Calculated properties

Zr₆O₂N (No. 58)
functional: DFT-r2SCAN
C44: 103 GPa
C55: 93.3 GPa
C66: 102 GPa

SrFe(PO₄)₂ (No. 2)
functional: r2SCAN+U
electron effective mass: 11.00 mₑ